Simulation summary

crystal & symmetry & theory & result \\
\hline
wurtzite-stannite Cu$_{2}$HgSiS$_{4}$ & - & DFT-r2SCAN & unit cell volume 307.6 Å³; number of atoms in the cell 16; volume per atom 19.23 Å³ \\
rhombohedral TlCmTe$_{2}$ & No. 166 & r2SCAN+rVV10 & unit cell volume (hexagonal axes) 422.0 Å³; number of atoms in the cell 12; volume per atom 35.17 Å³ \\
cubic Pd$_{3}$Te (palladium telluride) & No. 225 & DFT (LDA) & unit cell volume 254.2 Å³; number of formula units Z 4 \\
TaRuCoAl & P4mm & DFT-PBE & unit cell volume (Z = 1) 55.86 Å³; volume per atom 13.96 Å³ \\